formula & space group & system & theory & remark & result \\
\hline
copper trifluoride & Im-3 & - & r²SCAN & - & field gradient Vzz (Cu) -0.28 ×10²¹ V/m²; field gradient's asymmetry (Cu) 0.00; quadrupole coupling size (Cu) 1.47 MHz; highest NQR line (Cu) 0.736 MHz; field gradient Vzz (F) 21.9 ×10²¹ V/m²; field gradient's asymmetry (F) 0.23 \\
K1 La1 O6 Ti2 & Fm-3m & - & GGA-PBEsol & without LO-TO splitting & highest zone-center phonon 836 cm-1 \\
Ca2 Ga5 Sn1 & Cmcm & - & r²SCAN & - & interband ε2 (0.5 eV) 58; interband ε2 (0.75 eV) 39; interband ε2 (1 eV) 38; interband ε2 (1.25 eV) 30; interband ε2 (1.5 eV) 32; interband ε2 (2 eV) 29 \\
Cu1 F1 Pb1 S1 & P4/nmm & - & r²SCAN & - & hole mass (in the ab plane) 0.88 m_e; hole mass (along c) 46 m_e \\
Ca5Ge3O11 & P-1 & interstitial Ge, in the growth that favours it most & r2SCAN with HSE06 band edges & further charges may be stable & formation energy with Fermi level in mid gap 2.63 eV \\
Lu1 O4 Pa1 & P4/mmm & - & r²SCAN & - & field gradient Vzz (O) -0.90 ×10²¹ V/m²; field gradient's asymmetry (O) 0.90; quadrupole coupling size (O) 0.557 MHz; highest NQR line (O) 0.150 MHz \\
Ba3 Fe2 O6 & I4/mmm & at 600 K & r2SCAN+U & - & cubic forces at classical thermal displacements percent of harmonic 24; four phonon percent of heat carrying phonons scattering 9; tunnelling percent of conductivity 19 \\
ZrSeS/SnSe2 vdW heterojunction & - & - & r2SCAN+rVV10 with HSE06 band edges & this method failed a lab check: barrier for holes & hole barrier from the lower sheet into the upper -0.263 eV \\
O15 P5 W1 & P21/m & - & HSE & - & calculated least direct gap 2.21 eV \\
O12 Pu3 Rb4 Sr1 & Im-3m & - & r2SCAN+U & - & nearest neighbours (Pu–O) 1.90 Å; nearest neighbours (Sr–O) 2.45 Å; nearest neighbours (Rb–O) 3.08 Å \\
ZrO2-ended BaZrO3(001) covered by Nb(110) & - & - & r2SCAN+rVV10 & this method failed a lab check: a work of adhesion's change between two substrates & work of separation 1.70 J/m²; work of adhesion (at most twice the metal's surface energy) 1.70 J/m²; contact angle 108 degrees \\
triarsenic acid & P-1 & - & r2SCAN+rVV10 & has imaginary modes & most imaginary phonon frequency -485 cm-1; highest phonon frequency 3528 cm-1; highest longitudinal phonon frequency at gamma 3528 cm-1 \\
C40 tantalum disilicide & P6222 & (0001) surface plane, slab: large & r²SCAN & - & adsorption energy of H by r2SCAN -0.42 eV \\
Ti2MoAl & P4/mmm & - & r²SCAN & - & nearest neighbours (Ti–Mo) 2.70 Å; nearest neighbours (Ti–Al) 2.81 Å \\
Ag2 Ir1 La4 Pt1 & P2/m & - & r²SCAN & - & nearest neighbours (La–Ir) 2.89 Å; nearest neighbours (La–Pt) 2.96 Å; nearest neighbours (La–Ag) 3.20 Å \\
Cl8 Cs1 H2 W1 & P-1 & - & r2SCAN+U+rVV10 & - & energy above hull 5 meV/atom; density 3.37 g/cm³ \\